Simulation summary

| Formula | Symmetry | Functional | Result |
|---|---|---|---|
| FeCo$_4$Ni$_3$ | #115 | PET-OMat-S (machine-learned potential) | conventional cell volume (Z = 1) 87.39 Å³ |
| Ba2OsH6 | Fm-3m | HSE06 hybrid DFT | unit cell volume (36 atoms) 517.9 Å³ |
| HgBiP | #156 | DFT-LDA | cell volume 71.09 Å³; number of formula units Z 1; volume per atom 23.70 Å³ |
| PtAu | #166 | GGA-PBEsol | unit-cell volume (hexagonal axes, 6 atoms) 95.53 Å³ |